actinium lutetium telluride (AcLuTe3) (Cmcm) by DFT (PBEsol) → unit cell volume (Z = 4) 658.6 Å³, volume per atom 32.93 Å³
SrIr3Ga2 intermetallic (P6/mmm) by hybrid DFT (HSE06) → unit cell volume (6 atoms) 106.0 Å³
tantalum molybdenum arsenide (TaMo3As4) (Cmc2_1) by DFT (r2SCAN) → volume of the unit cell 534.6 Å³, number of formula units Z 4
barium cobalt oxide (BaCo2O4) (Imm2) by r2SCAN+U → conventional cell volume 428.4 Å³, number of atoms in the cell 28, volume per atom 15.30 Å³
MgZnSiS4 (Imma) by DFT (r2SCAN) → unit-cell volume (Z = 4) 526.3 Å³
sodium radium tin sulfide (Na2RaSnS4) (I-42m) by r2SCAN+rVV10 → unit cell volume 431.7 Å³, number of formula units Z 2
MnFeGa intermetallic (Pnma) by DFT (r2SCAN) → conventional cell volume (Z = 4) 158.5 Å³
silver platinum bromide (Ag2PtBr6) (P312) by r2SCAN+rVV10 → cell volume V (9 atoms) 239.7 Å³